Computed values

Within r2SCAN+rVV10, BaCuScTeSe2 in Cmcm is found to have a shortest Cu–Se bond length of 2.43 angstrom, a shortest Cu–Te bond length of 2.59 angstrom, a shortest Sc–Se bond length of 2.78 angstrom and a shortest Ba–Se bond length of 3.29 angstrom.

Within r2SCAN meta-GGA, V2MoZn in Cmmm is found to have a distance between nearest molybdenum atoms of 2.60 angstrom, a distance between nearest vanadium atoms of 2.60 angstrom and a distance between nearest zinc atoms of 2.60 angstrom.

Nb2NiS5 in Cmcm was studied in r2SCAN+rVV10, where its shortest Ni–S bond length equals 2.19 angstrom and its shortest Nb–S bond length equals 2.43 angstrom.

CuMoO4-III in P-1 was studied in r2SCAN meta-GGA, where its shortest Mo–O bond length equals 1.76 angstrom and its shortest Cu–O bond length equals 1.93 angstrom.

Within r2SCAN+rVV10, K2LaAcS4 in P2/m is found to have a shortest La–S bond length of 2.92 angstrom, a shortest Ac–S bond length of 2.98 angstrom and a shortest K–S bond length of 3.22 angstrom.

Within r2SCAN meta-GGA, Sr2Au2Ga3 in C2/m is found to have a distance between nearest gallium atoms of 2.47 angstrom, a shortest Au–Ga bond length of 2.60 angstrom and a shortest Sr–Ga bond length of 3.22 angstrom.

Ni5Zn2GaB2 in P4/mbm was studied in r2SCAN meta-GGA, where its shortest Ni–B bond length equals 2.00 angstrom, its shortest Zn–B bond length equals 2.42 angstrom and its shortest Ni–Ga bond length equals 2.44 angstrom.

Within r2SCAN meta-GGA, SrCuTeO5 in C2/c is found to have a shortest Cu–O bond length of 1.92 angstrom, a shortest Te–O bond length of 1.92 angstrom and a shortest Sr–O bond length of 2.50 angstrom.

Cr4RhPd in F-43m was studied in r2SCAN meta-GGA, where its distance between nearest chromium atoms equals 2.43 angstrom, its shortest Cr–Pd bond length equals 2.86 angstrom and its shortest Cr–Rh bond length equals 2.86 angstrom.

Mg5NiAg6 in Immm was studied in r2SCAN meta-GGA, where its shortest Ni–Ag bond length equals 2.68 angstrom and its shortest Mg–Ag bond length equals 2.77 angstrom.

Within r2SCAN meta-GGA, NaErSe2 in R-3m is found to have a shortest Er–Se bond length of 2.84 angstrom and a shortest Na–Se bond length of 3.01 angstrom.

Within r2SCAN meta-GGA, CsIrPbH6 in P3m1 is found to have a shortest Ir–H bond length of 1.65 angstrom, a shortest Pb–H bond length of 2.42 angstrom and a shortest Cs–H bond length of 3.00 angstrom.

Within r2SCAN meta-GGA, VNi12Si3 in P4/mmm is found to have a shortest Ni–Si bond length of 2.43 angstrom, a distance between nearest nickel atoms of 2.45 angstrom and a shortest V–Ni bond length of 2.46 angstrom.

Rb2CaCdBr6 in P21/c was studied in r2SCAN+rVV10, where its shortest Cd–Br bond length equals 2.76 angstrom, its shortest Ca–Br bond length equals 2.86 angstrom and its shortest Rb–Br bond length equals 3.41 angstrom.

Within r2SCAN meta-GGA, Mo2Mn3Si in P6_3/mmc is found to have a distance between nearest manganese atoms of 2.32 angstrom, a shortest Mn–Si bond length of 2.42 angstrom and a shortest Mo–Mn bond length of 2.79 angstrom.

Within r2SCAN meta-GGA, MgZr6In in P4/mmm is found to have a shortest Mg–Zr bond length of 3.16 angstrom, a shortest Zr–In bond length of 3.16 angstrom and a distance between nearest zirconium atoms of 3.16 angstrom.

Hf3Au4Si2 in P-62m was studied in r2SCAN meta-GGA, where its shortest Au–Si bond length equals 2.45 angstrom, its distance between nearest gold atoms equals 2.76 angstrom and its shortest Hf–Au bond length equals 2.78 angstrom.

LiPt7 in Fm-3m was studied in r2SCAN meta-GGA, where its shortest Li–Pt bond length equals 2.76 angstrom and its distance between nearest platinum atoms equals 2.76 angstrom.

CaV4O8 in Cm was studied in r2SCAN+U, where its shortest V–O bond length equals 1.80 angstrom and its shortest Ca–O bond length equals 2.33 angstrom.

Within r2SCAN meta-GGA, BaTcF6 in R-3 is found to have a shortest Tc–F bond length of 1.94 angstrom and a shortest Ba–F bond length of 2.80 angstrom.

RbGaO2 in Pbca was studied in r2SCAN meta-GGA, where its shortest Ga–O bond length equals 1.84 angstrom and its shortest Rb–O bond length equals 2.81 angstrom.

Within r2SCAN meta-GGA, Mn3C2 in R-3c is found to have a shortest Mn–C bond length of 1.95 angstrom.

Within r2SCAN+rVV10, C11H8N2 in Cc is found to have a shortest H–N bond length of 1.04 angstrom, a shortest C–H bond length of 1.08 angstrom, a shortest C–N bond length of 1.33 angstrom and a distance between nearest carbon atoms of 1.38 angstrom.

Ca2PbCuF8 in P-1 was studied in r2SCAN meta-GGA, where its shortest Cu–F bond length equals 1.88 angstrom, its shortest Ca–F bond length equals 2.25 angstrom and its shortest Pb–F bond length equals 2.41 angstrom.